Simulation summary

r2SCAN meta-GGA predicts that PbCdYb2 (P4/mmm) has a magnetic moment of 0.00 μB per formula unit.

r2SCAN meta-GGA gives GaCuMn6N2 (Amm2) (remark: the magnetic order is undecided) a total spin moment of 6.62 μB/formula unit.

r2SCAN meta-GGA gives Ga3O7P (R3m) a total magnetic moment of 0.00 μB per formula unit.

r2SCAN meta-GGA gives ErLi5O4 (P2/c) (remark: 4f moments left out) a total spin moment per formula unit of 0.00 μB.

r2SCAN+rVV10 gives NaCl-type TbSe (remark: 4f moments left out) a net magnetic moment of 0.00 μB per formula unit.

r2SCAN+rVV10 gives Ga9Na7S16 (P1) a magnetic moment of 0.00 μB/formula unit.

r2SCAN meta-GGA gives TaV3Cu2O8 (R-3m) (remark: another spin order may be lower) a total magnetic moment per formula unit of 6.01 μB.

r2SCAN meta-GGA gives Mo8Si15S (P4mm) a total magnetic moment of 0.00 μB per formula unit.

r2SCAN+rVV10 gives Al2SiTe (P-3m1) a total spin moment per formula unit of 0.00 μB.

r2SCAN meta-GGA gives Ir3Mn5N (P4/mmm) a net moment of 0.00 μB/formula unit.

r2SCAN+rVV10 predicts that SnP2S6 (R3) has a total magnetic moment of 0.00 μB per formula unit.

DFT (PBEsol) gives Ni2Pt (I4/mmm) a net moment m per formula unit of 1.73 Bohr magnetons.

r2SCAN+U predicts that Cu2CeO4 (I4_1/a) has a net moment of 0.00 μB/formula unit.

r2SCAN+rVV10 predicts that BeF2 (Fd-3m) has a net magnetic moment of 0.00 μB/formula unit.

r2SCAN meta-GGA gives MoCrN2 (P-3m1) a total magnetic moment of 0.00 μB per formula unit.

r2SCAN meta-GGA gives Mn2As (R-3m) a net magnetic moment of 0.00 μB/formula unit.

HISS gives Pt3Pu (P4/mmm) (remark: not the ground state) a net moment per formula unit of 0.00 μB.

LAK gives RuMnAs (P-62m) a magnetic moment of 4.12 μB per formula unit.

DFT (PBE) gives Ti3Rh (Fm-3m) a total magnetic moment of 0.00 μB per formula unit.

r2SCAN meta-GGA predicts that LaPtCrO6 (P-31c) has a total spin moment per formula unit of 0.00 μB.

HSEsol predicts that BiTh3Se4Cl (Pm) has a net moment m per formula unit of 0.00 Bohr magnetons.

r2SCAN meta-GGA predicts that PdIr5RhMn5Cr (P4/mmm) has a net magnetic moment of 0.41 μB/formula unit.

r2SCAN meta-GGA gives NbCuO4 (C2/m) a net magnetic moment of 0.00 μB per formula unit.

r2SCAN meta-GGA predicts that USi2B2 (P4/mmm) has a total magnetic moment of 0.00 μB/formula unit.

r2SCAN meta-GGA predicts that MgSi2O5 (Pbam) has a net moment of 0.00 μB/formula unit.

r2SCAN meta-GGA gives Be4MoV (P6_3mc) a magnetic moment of 0.00 μB/formula unit.

r2SCAN meta-GGA gives PtNiPd8 (Cmmm) (remark: doubtful; another spin order may be lower) a total magnetic moment of 4.22 μB/formula unit.

B3LYP predicts that AlZn16Mg7As16 (C2/m) has a magnetic moment per formula unit of 0.00 μB.

r2SCAN0 predicts that RbMgAlF6 (F-43m) has a net magnetic moment of 0.00 μB per formula unit.

r2SCAN meta-GGA gives Nb2B5 (C2/c) a magnetic moment of 0.00 μB per formula unit.

r2SCAN meta-GGA predicts that CuGePSe (Pca2_1) has a magnetic moment of 0.00 μB/formula unit.

r2SCAN meta-GGA gives NiLaBa2O5 (Ima2) a magnetic moment per formula unit of 0.00 μB.